Simulation summary

With HSE06 hybrid DFT, we obtain for Al₂Co₃V in P4/mmm, #123 (uniaxial strain ∥ [001]: +1.2%) (remark: doubtful: the run may have ended in a false, metastable or unconverged electronic or spin state) a lowest optical-branch frequency at the BZ center (negative for an imaginary mode) of -333.6 1/cm.
With MACE-MPA-0 (machine-learned potential), we obtain for CuLu₃O₆ in P1̄, #2 (uniaxial strain ∥ [100]: +2%) a lowest optical-branch frequency at the BZ center (negative for an imaginary mode) of 76.41 1/cm.
With r2SCAN meta-GGA, we obtain for TlNa₂KBrCl₃ in Pm, #6 ((001) in-plane biaxial strain of -3%) a lowest optical-branch frequency at the BZ center (negative for an imaginary mode) of 45.97 1/cm.
With PET-OMAD-S (machine-learned potential), we obtain for NbTi₃N₄ in I4/mmm, #139 a lowest optical-branch frequency at the BZ center (negative for an imaginary mode) of 28.76 1/cm.